Computed values

1. monoclinic Tl2ScSbTe4 [P2/m]: r²SCAN+rVV10 mean Tl Bader volume 31.5 Å³, mean Sc Bader volume 12.3 Å³, mean Sb Bader volume 24.8 Å³, mean Te Bader volume 39.7 Å³
2. orthorhombic CuBiHfS4 (copper bismuth hafnium sulfide) [Imma]: r²SCAN+rVV10 mean atomic volume 21.8 Å3/atom
3. MgAgAs-type ErAuSn, n-type conduction: HSE06 absolute Seebeck coefficient S(T = 900 K) at doping level N = 1e+18 cm⁻³ -3 μV K⁻¹, absolute Seebeck coefficient S(T = 900 K) at doping level N = 1e+19 cm⁻³ -30 μV K⁻¹, absolute Seebeck coefficient S(T = 900 K) at doping level N = 1e+20 cm⁻³ -173 μV K⁻¹, absolute Seebeck coefficient S(T = 900 K) at doping level N = 1e+21 cm⁻³ -87 μV K⁻¹
4. monoclinic Sn2HfH8 (tin hafnium hydride) [C2/m]: rev-vdW-DF2 average distance from the H site to its first coordination shell 1.998 Å
5. Au(111)/Bi2O2Te(101) interface, fit 3: r²SCAN+rVV10 (remark: this method failed a lab check: work of separation) ideal work of separation 0.947 J m⁻²
6. tetragonal Ba-In-Al compound Ba2In3Al5 [P-4m2]: r2SCAN interband ε_2 at 3 eV 16, interband ε_2 at 5 eV 4.2
7. orthorhombic Sr2ZrSe4 (strontium zirconium selenide) [Pbam]: r²SCAN+rVV10 hole eff. mass (b direction) 0.47 m₀, hole effective mass along the c axis 0.59 m₀, hole effective mass along a 1.3 m₀
8. tetragonal Sr-Mg-Au-Al compound Sr2MgAu4Al3 [P-4m2]: r2SCAN ω_p 4.7 eV, v_F,rms 0.60 ×10⁶ m/s, spin-summed density of states at the Fermi energy 0.52 per eV per atom, λ_ep 0.61, transport e-ph coupling strength (λ_tr) 0.65, median phonon energy weighted by α_tr²F(ω)/ω 7.3 meV
9. rhombohedral K2Zr(BO3)2 [R-3m], Vac_{O} defect: r²SCAN with HSE06 band edges unpaired-spin count for q = +2 0.00, unpaired-spin count for q = +1 1, unpaired-spin count for q = 0 0.00, unpaired-spin count for q = -1 1
10. triclinic Ba(AsF6)F [P-1], H_{i} defect: r²SCAN with HSE06 band edges (-1/+1) transition level above the valence band 4.36 eV, (-1/+1) transition level below the conduction band 2.03 eV
11. Cu3Ga3SiSe8 [P-4], substitutional samarium on the copper site, crystallographic site 1a located at 0, 0, 0: r²SCAN with HSE06 band edges (remark: further charges may be stable) 0–0 transition energy for hole capture starting from charge state 0 1.53 eV, relaxation energy for hole capture in charge state 0 0.54 eV, average vibrational quantum for hole capture by a center of charge 0 18 meV, lower bound on the Huang–Rhys factor S for hole capture in charge state 0 29.9, classical nonradiative hole-trapping barrier (defect charge 0 before capture) 0.44 eV, photoluminescence peak energy for radiative recombination of a valence-band hole with the defect in charge state 0 0.98 eV
12. trigonal TiPdB (titanium palladium boride) [P-3m1]: PBEsol lowest q = 0 optical phonon frequency ν_opt (minus sign if imaginary) 76.89 cm-1, ab-plane electron-phonon resistivity at 300 K 5.263 μΩ·cm, e-ph resistivity at 300 K (I ∥ c) 53.66 μΩ·cm, λ_e-ph 0.188, electronic MFP λ_e (T = 300 K) 14.88 nm
13. orthorhombic PbO, at 300 K: r²SCAN+rVV10 median mean free path Λ of thermal energy carriers 19 nm, thermal-conductivity-weighted median phonon group velocity 1.6 km/s, median τ_ph (heat carriers) 12 ps
14. cubic Zr4Co2N (zirconium cobalt nitride) [Fd-3m]: r2SCAN shear modulus 80.5 GPa, E 206 GPa, Poisson's coefficient ν 0.28, crystal density 7.33 g/cc, bulk modulus −V(∂P/∂V) 153 GPa, elastic anisotropy (universal index) 0.00
15. ZrV6Mn2 [C2/m]: r2SCAN crystal density 6.934 g/cc, average distance from each atom to its closest neighbor 2.496 Å, unit-cell edge length a 9.645 Å, lattice parameter b 2.946 Å, c lattice constant 9.122 Å, angle β between the conventional lattice vectors a and c 110.6 deg
16. orthorhombic CClF3 [Cmc2_1], at 3 GPa: rVV10 mean atomic volume 13.1 Å3/atom
17. a-Sb48Te35Se17: r²SCAN+rVV10 (remark: a learned potential made the glass; this method failed its lab check; its conductivities tend to be low) AF thermal conductivity at 300 K 0.165 W/(m K), D_th at 300 K 0.137 mm²/s
18. tetragonal ScCoNiP2 (scandium cobalt nickel phosphide) [I-4m2]: r2SCAN electron occupation of the 3p subshell per phosphorus atom 3.8, P 3p-band center vs. E_F (occupied states) -5.93 eV
19. tetragonal Mo2O5 (molybdenum oxide) [I-4], (120)-oriented surface: r2SCAN surface energy 0.80 J m⁻²
20. hexagonal Zr3TaMo4C8 (zirconium tantalum molybdenum carbide) [P6_3/mmc]: r2SCAN shear modulus 193 GPa, E 479 GPa
21. orthorhombic FrNa5P2 (francium sodium phosphide) [Immm]: r²SCAN+rVV10 shifted to the HSE06 gap long-wavelength refractive index 2.67, high-frequency dielectric constant 7.15, index of refraction at 589 nm 2.91, double refraction at long wavelengths 0.156, Δn(589 nm) 0.641, E_onset (direct absorption, α = 1/μm) 0.61 eV
22. γ-ErH3: HSE06 undoped a-axis Seebeck coefficient at 300 K 15 μV K⁻¹, undoped a-axis Seebeck coefficient at 600 K 10 μV K⁻¹, undoped a-axis Seebeck coefficient at 900 K 9 μV K⁻¹, Seebeck coefficient along c at zero doping and T = 300 K 67 μV K⁻¹, Seebeck coefficient along c at zero doping and T = 600 K 47 μV K⁻¹, Seebeck coefficient along c at zero doping and T = 900 K 41 μV K⁻¹
23. monoclinic AgGaSeS [Cc]: r2SCAN high-frequency dielectric constant 6.93, vibrational part of the static dielectric constant 2.93, real part of the refractive index 2.63, linear birefringence 0.081, sub-gap reflectivity R 0.202, electronic dipole polarizability 14.6 Å³ per formula unit
24. CsMgF3 [Pm-3m], holes: HSE06 + SOC absolute Seebeck coefficient S(T = 900 K) at doping level N = 1e+18 cm⁻³ 866 μV K⁻¹, absolute Seebeck coefficient S(T = 900 K) at doping level N = 1e+19 cm⁻³ 668 μV K⁻¹, absolute Seebeck coefficient S(T = 900 K) at doping level N = 1e+20 cm⁻³ 470 μV K⁻¹, absolute Seebeck coefficient S(T = 900 K) at doping level N = 1e+21 cm⁻³ 274 μV K⁻¹
25. tetragonal La3AuN3 (lanthanum gold nitride) [P4/mmm], +2.25% uniaxial strain along [100]: HSE06 calculated bandgap energy 0.00 eV
26. triclinic Gd3Lu5O12 (gadolinium lutetium oxide) [P1]: r2SCAN mean Gd Bader volume 15.0 Å³, mean Lu Bader volume 12.4 Å³, mean O Bader volume 15.4 Å³
27. ScRuPtZn [Pmmm]: r2SCAN average QTAIM charge of Sc 1.59 e, average QTAIM charge of Ru -0.71 e, average QTAIM charge of Pt -1.19 e, average QTAIM charge of Zn 0.32 e
28. I4/mcm W5Si3(110) on P41212 TeO2(110): r²SCAN+rVV10 (remark: this method failed a lab check: work of separation) ideal work of separation 2.88 J m⁻²
29. monoclinic AgBSe2 [Cc], at 8 GPa: r2SCAN lowest q = 0 optical phonon frequency ν_opt (minus sign if imaginary) 49.99 cm-1
30. dolomite CaMg(CO3)2 [R-3]: r2SCAN one-dimensional root-mean-square displacement of carbon at 0 K 5.1 pm, one-dimensional root-mean-square displacement of carbon at 300 K 7.9 pm, one-dimensional root-mean-square displacement of oxygen at 0 K 6.0 pm, one-dimensional root-mean-square displacement of oxygen at 300 K 9.7 pm, one-dimensional root-mean-square displacement of magnesium at 0 K 5.1 pm, one-dimensional root-mean-square displacement of magnesium at 300 K 8.1 pm
31. TiRuRhAl [F-43m], +2.4% biaxial strain in the (110) plane: MS0 mean atomic volume 14.2 Å3/atom
32. orthorhombic Mo-Ni-Ir compound MoNi2Ir [Pnma]: r2SCAN bare Drude plasma energy 3.11 eV, lowest unscreened intraband plasma energy over electric-field directions 2.52 eV, solar energy absorption of an opaque layer 34 %, visible light transmittance of a 10 nm film 8 %, spectral width of the indefinite-permittivity range 0.00 eV, average interband dielectric loss factor ε″ over the 800–2500 nm band 62